| Compound | Space group | Case | Theory | 50% quantile of the κ_L-weighted phonon frequency distribution [1/cm] | 90% quantile of the κ_L-weighted phonon frequency distribution [1/cm] |
|---|---|---|---|---|---|
| Li3CeSb2 | P-3m1 | at 300 K | r²SCAN | 47 | 87 |